Simulation summary

r2SCAN run on Y3Zn4Si4 (space group Immm) finished: ρλ product along the least favorable axis = 26.6 ×10⁻¹⁶ Ω m²
r2SCAN run on YCuGa3 (space group I4mm) finished: ρλ product along the least favorable axis = 25.6 ×10⁻¹⁶ Ω m²
r2SCAN run on Y6PdAu5 (space group Cmmm) finished: ρλ product along the least favorable axis = 14.6 ×10⁻¹⁶ Ω m²
r2SCAN run on Sc6SiSe2S3 (space group C2/m) finished: ρλ product along the least favorable axis = 20.8 ×10⁻¹⁶ Ω m²
r2SCAN+rVV10 run on La6P3TeSe2 (space group C2/m) finished: ρλ product along the least favorable axis = 29.0 ×10⁻¹⁶ Ω m²
r2SCAN run on Y2Cr4Al3C3 (space group C2/c) finished: ρλ product along the least favorable axis = 58.5 ×10⁻¹⁶ Ω m²
r2SCAN run on Sc3MgCo8 (space group R3m) finished: ρλ product along the least favorable axis = 17.6 ×10⁻¹⁶ Ω m², transport spin polarisation = 51 %
r2SCAN run on Sr2Zn3Al (space group Cm) finished: ρλ product along the least favorable axis = 29.6 ×10⁻¹⁶ Ω m²
r2SCAN run on Na3MnSb2Se6 (space group C2/m) finished: ρλ product along the least favorable axis = 103 ×10⁻¹⁶ Ω m², transport spin polarisation = 27 %
r2SCAN+rVV10 run on Ba2SnGeTe5 (space group Cmc2_1) finished: ρλ product along the least favorable axis = 209 ×10⁻¹⁶ Ω m²
r2SCAN run on Mg3In (space group R-3m) finished: ρλ product along the least favorable axis = 13.2 ×10⁻¹⁶ Ω m²
r2SCAN run on LuOsB4 (space group Pbam) finished: ρλ product along the least favorable axis = 33.3 ×10⁻¹⁶ Ω m²